r2SCAN gives Sc₃CoRh₂ [P4/mmm] a Sc 3d PDOS at E_F (states/eV/Sc atom) of 0.24, a Co 3d PDOS at E_F (states/eV/Co atom) of 0.18 and a Rh 4d PDOS at E_F (states/eV/Rh atom) of 0.19.